Calculated properties

compound; space group; case; functional; E_vac − E_CBM [eV]
monoclinic ordered Sc₀.₁₂₅Ga₀.₈₇₅N(001) surface; Cm; outermost layer ScGaN₂, subsurface Ga₂N₂, from the bulk band edges; HSE06; 1.43
C12H8Ca2O6; P21/c; (001) surface, ending in H2O (out of C2H2O) over CaC2H, C, 2 C (out of C2H2O) and CO2, from the bulk band edges; r2SCAN+rVV10; 3.00